FeRhCu2 [I-4m2] was studied in OFR2, where its total spin moment equals 3.69 μB per formula unit.
Within LDA, Ge2Mn2Y [No. 69] (remark: another spin order may be lower) is found to have a magnetic moment of 3.55 μB per formula unit.
Y5Cu2 [C2/c] was studied in r²SCAN, where its total spin moment equals 0.00 μB/formula unit.
NaO2Pr [No. 141] was studied in r2SCAN+rVV10 (remark: 4f moments left out), where its net magnetic moment equals 0.00 μB/formula unit.
Within r²SCAN, Mo2N3Y [No. 12] is found to have a net moment of 0.00 μB/formula unit.
Within r2SCAN+U+rVV10, Br5KMnZn [No. 15] is found to have a total magnetic moment per formula unit of 0.00 μB.
KNiZr2F11 [P-1] was studied in PBE+U (remark: another spin order may be lower), where its total magnetic moment equals 2.00 μB/formula unit.
Mn3Sn [No. 194] was studied in r2SCAN+rVV10 (remark: in its own antiferromagnetic order), where its magnetic moment per formula unit equals 0.00 μB.
CsIrF6 [R-3] was studied in r²SCAN, where its net moment per formula unit equals 0.00 μB.
Al3CoFe [No. 99] was studied in r²SCAN, where its net moment per formula unit equals 0.04 μB.
Within r²SCAN, FeSb2 [I4/mcm] is found to have a total magnetic moment of 0.00 μB/formula unit.
Cl7Co2Cr [No. 63] was studied in PBE, where its total magnetization per formula unit equals 0.00 μ_B.
FeO6P2 [No. 15] was studied in r2SCAN+U, where its total spin moment equals 0.00 μB per formula unit.
LiZn2AlSe4 [I-42m] was studied in HSE06, where its magnetic moment per formula unit equals 0.00 μB.
CrMn2Te3 [C2/m] was studied in PBEsol (remark: another spin order may be lower), where its magnetic moment equals 0.68 μB/formula unit.
AgBaBi [No. 194] was studied in r2SCAN+rVV10, where its total magnetic moment per formula unit equals 0.00 μB.